Crystal  Space group  Functional  Remark  Result
Cu2InO4  #166  DFT-r2SCAN  -  cell volume (hexagonal axes) 237.9 Å³; number of atoms in the cell 21
InN  #194  DFT-PBEsol  -  cell volume (Z = 2) 51.75 Å³
LaTiAlGe2  #119  DFT-r2SCAN  -  cell volume (10 atoms) 203.2 Å³
TaW4Mo4  I4/mmm  DFT-PBEsol  -  cell volume (Z = 2) 282.6 Å³; volume per atom 15.70 Å³
MnSiCO  #8  MACE-MPA-0 (machine-learned potential)  -  cell volume 95.22 Å³; number of formula units Z 2; volume per atom 11.90 Å³
Be2Pb3S3Se2  Imm2  DFT-PBEsol  -  cell volume 449.0 Å³; number of formula units Z 2
VMnFeSi  #216  DFT-r2SCAN  -  cell volume (Z = 4) 173.8 Å³
LiFeHfSnO6  R3  DFT-PBEsol  not the ground state  cell volume (hexagonal axes, Z = 3) 335.8 Å³